| formula | symmetry | system | theory | remark | surface energy per unit area [J/m^2] |
|---|---|---|---|---|---|
| ordered Mg₀.₂₅Hg₀.₇₅Te(112̄0) surface | R3m, No. 160 | thickness t = 11.5 Å | r²SCAN+D3(BJ)-ATM+SOC | doubtful: it includes the strain energy of another functional's geometry | 0.29 |